First-principles data

SevenNet-l3i5 (machine-learned potential) gives magnesium hafnate in R3c, #161 a cell volume (hexagonal axes) of 348.0 Å³ and a number of atoms in the cell of 30. r2SCAN+U gives NiV₅(PO₄)₆ in P1, #1 a unit-cell volume of 425.9 Å³ and a number of formula units Z of 1. r²SCAN predicts that Ca₂MgO₃ in Pmn2₁, #31 has a unit-cell volume (72 atoms) of 941.8 Å³. MS1 gives TaNb₂N in Cmmm, #65 a volume of the unit cell (Z = 2) of 118.2 Å³ and a volume per atom of 14.78 Å³. r²SCAN gives Ba2BiNbO6 in I4/m a unit cell volume of 315.3 Å³, a number of formula units Z of 2 and a volume per atom of 15.77 Å³. r²SCAN predicts that Be₃₆Si(CN₂)₃₅N₂ in I4̄2m, #121 has a volume of the unit cell (288 atoms) of 2745 Å³. r²SCAN gives Mg₂Pt₄In₃ in Cmce, #64 a unit cell volume (36 atoms) of 691.2 Å³. LDA gives Pb₂Sn₂S₂TeSe in P4/mmm, #123 a cell volume of 214.1 Å³ and a number of formula units Z of 1. r²SCAN predicts that La₂MgSi₂Te₂ in P3̄m1, #164 has a unit cell volume of 185.6 Å³, a number of formula units Z of 1 and a volume per atom of 26.52 Å³. r2SCAN+rVV10 gives BaPb₃I₈ in R3̄m, #166 a volume of the conventional unit cell (hexagonal axes, Z = 3) of 1600 Å³. r²SCAN predicts that FeRu₃P₄ in C2, #5 has a unit cell volume of 210.4 Å³ and a number of atoms in the cell of 16. LC-ωPBE gives Mg₂CdZnO₄ in I4̄2m, #121 a unit cell volume of 203.4 Å³ and a number of atoms in the cell of 16. SevenNet-l3i5 (machine-learned potential) predicts that Sr₃CaMg₄O₈ in Pm, #6 has a volume of the conventional unit cell (16 atoms) of 213.1 Å³. r2SCAN+D3(BJ)-ATM gives YScAsTe in R3m, #160 a unit cell volume (hexagonal axes) of 295.6 Å³ and a number of formula units Z of 3. r²SCAN gives Cu5NiS4 in Pmmn a volume of the conventional unit cell of 311.4 Å³, a number of formula units Z of 2 and a volume per atom of 15.57 Å³. r²SCAN predicts that La2Rh3Ni in R-3m has a unit cell volume (hexagonal axes) of 324.4 Å³ and a number of atoms in the cell of 18. r2SCAN+rVV10 predicts that PtSiS in Pca2₁, #29 has a volume of the conventional unit cell (Z = 4) of 194.4 Å³ and a volume per atom of 16.20 Å³. GGA-PBE gives Al₄N₃F₃ in C2, #5 a conventional cell volume of 200.5 Å³, a number of atoms in the cell of 20 and a volume per atom of 10.03 Å³. r2SCAN+rVV10 predicts that LiSrAs in Pnma, #62 has a volume of the unit cell (Z = 4) of 274.8 Å³. r2SCAN+U gives PdTa₁₂Mo₁₁O₄₈ in Fmmm, #69 a unit cell volume (Z = 4) of 3453 Å³. r²SCAN predicts that Y₂NaAgS₄ in Pm, #6 has a volume of the unit cell (8 atoms) of 188.8 Å³. r²SCAN predicts that aluminum arsenide has a cell volume V (8 atoms) of 183.0 Å³. GGA-PBEsol predicts that NaLiTa₂O₆ in R32, #155 has a unit cell volume (hexagonal axes) of 338.9 Å³ and a number of formula units Z of 3. GGA-PBEsol predicts that SnGe₂SiTe₈ in P4̄, #81 has a unit cell volume of 398.1 Å³ and a number of formula units Z of 1.